## barium chromium tantalum oxide (Ba2CrTaO6) (No. 225)
WC results
remark: not the ground state
net magnetic moment: 3.0 μB/formula unit

## intermetallic Y5Sn2Bi2 (No. 64)
r2SCAN+rVV10 results
remark: the magnetic order is undecided
net magnetic moment: 1.02 μB/formula unit